CuKS in Pnma was studied in r2SCAN+rVV10, where its phonon free energy at 50 K equals 29 meV per atom, its phonon free energy at 100 K equals 23 meV per atom, its phonon free energy at 200 K equals 0.0 meV per atom, its phonon free energy at 298 K equals -35 meV per atom, its phonon free energy at 600 K equals -182 meV per atom and its phonon free energy at 1000 K equals -437 meV per atom. Within r2SCAN, Li2BaMgP2O8 in P-3 is found to have a phonon free energy at 50 K of 86 meV per atom, a phonon free energy at 100 K of 85 meV per atom, a phonon free energy at 200 K of 78 meV per atom, a phonon free energy at 298 K of 65 meV per atom, a phonon free energy at 600 K of -8 meV per atom and a phonon free energy at 1000 K of -157 meV per atom. Within r2SCAN+rVV10, ScBiSe3 in P21/m is found to have a phonon free energy at 50 K of 23 meV per atom, a phonon free energy at 100 K of 17 meV per atom, a phonon free energy at 200 K of -8 meV per atom, a phonon free energy at 298 K of -44 meV per atom, a phonon free energy at 600 K of -200 meV per atom and a phonon free energy at 1000 K of -466 meV per atom. Co2B in I4/mcm was studied in r2SCAN, where its phonon free energy at 50 K equals 59 meV per atom, its phonon free energy at 100 K equals 58 meV per atom, its phonon free energy at 200 K equals 49 meV per atom, its phonon free energy at 298 K equals 33 meV per atom, its phonon free energy at 600 K equals -55 meV per atom and its phonon free energy at 1000 K equals -228 meV per atom. RuAsO4 in I41md was studied in r2SCAN, where its phonon free energy at 50 K equals 75 meV per atom, its phonon free energy at 100 K equals 75 meV per atom, its phonon free energy at 200 K equals 69 meV per atom, its phonon free energy at 298 K equals 56 meV per atom, its phonon free energy at 600 K equals -17 meV per atom and its phonon free energy at 1000 K equals -168 meV per atom. Within r2SCAN+rVV10, MgHo2Se4 spinel is found to have a phonon free energy at 50 K of 26 meV per atom, a phonon free energy at 100 K of 20 meV per atom, a phonon free energy at 200 K of -3 meV per atom, a phonon free energy at 298 K of -37 meV per atom, a phonon free energy at 600 K of -186 meV per atom and a phonon free energy at 1000 K of -442 meV per atom. NdP5 in P21/m was studied in r2SCAN, where its phonon free energy at 50 K equals 49 meV per atom, its phonon free energy at 100 K equals 47 meV per atom, its phonon free energy at 200 K equals 34 meV per atom, its phonon free energy at 298 K equals 12 meV per atom, its phonon free energy at 600 K equals -95 meV per atom and its phonon free energy at 1000 K equals -294 meV per atom. Within r2SCAN, BeAg2SiS4 in I-4 is found to have a phonon free energy at 50 K of 47 meV per atom, a phonon free energy at 100 K of 43 meV per atom, a phonon free energy at 200 K of 26 meV per atom, a phonon free energy at 298 K of 1 meV per atom, a phonon free energy at 600 K of -118 meV per atom and a phonon free energy at 1000 K of -332 meV per atom. Within r2SCAN+U, Mn6OF11 in C2 is found to have a phonon free energy at 50 K of 45 meV per atom, a phonon free energy at 100 K of 43 meV per atom, a phonon free energy at 200 K of 30 meV per atom, a phonon free energy at 298 K of 8 meV per atom, a phonon free energy at 600 K of -100 meV per atom and a phonon free energy at 1000 K of -302 meV per atom. wolframite-type gallium tantalate was studied in r2SCAN, where its phonon free energy at 50 K equals 72 meV per atom, its phonon free energy at 100 K equals 71 meV per atom, its phonon free energy at 200 K equals 63 meV per atom, its phonon free energy at 298 K equals 49 meV per atom, its phonon free energy at 600 K equals -30 meV per atom and its phonon free energy at 1000 K equals -190 meV per atom. DyNi4Cd in F-43m was studied in r2SCAN, where its phonon free energy at 50 K equals 30 meV per atom, its phonon free energy at 100 K equals 26 meV per atom, its phonon free energy at 200 K equals 8 meV per atom, its phonon free energy at 298 K equals -22 meV per atom, its phonon free energy at 600 K equals -156 meV per atom and its phonon free energy at 1000 K equals -393 meV per atom. strontium nitride iodide in R-3m was studied in r2SCAN+rVV10, where its phonon free energy at 50 K equals 29 meV per atom, its phonon free energy at 100 K equals 24 meV per atom, its phonon free energy at 200 K equals 2 meV per atom, its phonon free energy at 298 K equals -31 meV per atom, its phonon free energy at 600 K equals -175 meV per atom and its phonon free energy at 1000 K equals -425 meV per atom. RhBO3 in R-3c was studied in r2SCAN, where its phonon free energy at 50 K equals 107 meV per atom, its phonon free energy at 100 K equals 107 meV per atom, its phonon free energy at 200 K equals 102 meV per atom, its phonon free energy at 298 K equals 93 meV per atom, its phonon free energy at 600 K equals 36 meV per atom and its phonon free energy at 1000 K equals -90 meV per atom. Within r2SCAN, MgK2H4 in I4/mmm is found to have a phonon free energy at 50 K of 99 meV per atom, a phonon free energy at 100 K of 97 meV per atom, a phonon free energy at 200 K of 89 meV per atom, a phonon free energy at 298 K of 74 meV per atom, a phonon free energy at 600 K of 0.0 meV per atom and a phonon free energy at 1000 K of -148 meV per atom. Within r2SCAN, Sr2SnO2Se2 in C2/m is found to have a phonon free energy at 50 K of 38 meV per atom, a phonon free energy at 100 K of 34 meV per atom, a phonon free energy at 200 K of 15 meV per atom, a phonon free energy at 298 K of -14 meV per atom, a phonon free energy at 600 K of -144 meV per atom and a phonon free energy at 1000 K of -374 meV per atom. molybdenum ditelluride in P-6m2 was studied in r2SCAN+rVV10, where its phonon free energy at 50 K equals 29 meV per atom, its phonon free energy at 100 K equals 25 meV per atom, its phonon free energy at 200 K equals 4 meV per atom, its phonon free energy at 298 K equals -27 meV per atom, its phonon free energy at 600 K equals -167 meV per atom and its phonon free energy at 1000 K equals -412 meV per atom. Gd2Zr2O7 in C2/m was studied in r2SCAN, where its phonon free energy at 50 K equals 60 meV per atom, its phonon free energy at 100 K equals 57 meV per atom, its phonon free energy at 200 K equals 46 meV per atom, its phonon free energy at 298 K equals 26 meV per atom, its phonon free energy at 600 K equals -71 meV per atom and its phonon free energy at 1000 K equals -257 meV per atom. Ni2Sr3O5 in Immm was studied in r2SCAN+U, where its phonon free energy at 50 K equals 53 meV per atom, its phonon free energy at 100 K equals 51 meV per atom, its phonon free energy at 200 K equals 41 meV per atom, its phonon free energy at 298 K equals 21 meV per atom, its phonon free energy at 600 K equals -77 meV per atom and its phonon free energy at 1000 K equals -264 meV per atom. Ba2Ni2ClF7 in P21/m was studied in r2SCAN+U, where its phonon free energy at 50 K equals 42 meV per atom, its phonon free energy at 100 K equals 39 meV per atom, its phonon free energy at 200 K equals 24 meV per atom, its phonon free energy at 298 K equals -1 meV per atom, its phonon free energy at 600 K equals -118 meV per atom and its phonon free energy at 1000 K equals -331 meV per atom. Within r2SCAN+U, VBaF6 in P-1 is found to have a phonon free energy at 50 K of 49 meV per atom, a phonon free energy at 100 K of 46 meV per atom, a phonon free energy at 200 K of 31 meV per atom, a phonon free energy at 298 K of 7 meV per atom, a phonon free energy at 600 K of -106 meV per atom and a phonon free energy at 1000 K of -313 meV per atom. FeSi-type RuSi in P213 was studied in r2SCAN, where its phonon free energy at 50 K equals 50 meV per atom, its phonon free energy at 100 K equals 49 meV per atom, its phonon free energy at 200 K equals 39 meV per atom, its phonon free energy at 298 K equals 20 meV per atom, its phonon free energy at 600 K equals -77 meV per atom and its phonon free energy at 1000 K equals -264 meV per atom. Within r2SCAN+U, NiMg5O6 in C2/m is found to have a phonon free energy at 50 K of 72 meV per atom, a phonon free energy at 100 K of 72 meV per atom, a phonon free energy at 200 K of 67 meV per atom, a phonon free energy at 298 K of 56 meV per atom, a phonon free energy at 600 K of -13 meV per atom and a phonon free energy at 1000 K of -161 meV per atom. Within r2SCAN+rVV10, Mg4Se3S in R3m is found to have a phonon free energy at 50 K of 38 meV per atom, a phonon free energy at 100 K of 34 meV per atom, a phonon free energy at 200 K of 17 meV per atom, a phonon free energy at 600 K of -134 meV per atom and a phonon free energy at 1000 K of -357 meV per atom. Within r2SCAN, WIn6O12 in R-3 is found to have a phonon free energy at 50 K of 62 meV per atom, a phonon free energy at 100 K of 60 meV per atom, a phonon free energy at 200 K of 50 meV per atom, a phonon free energy at 298 K of 31 meV per atom, a phonon free energy at 600 K of -61 meV per atom and a phonon free energy at 1000 K of -240 meV per atom.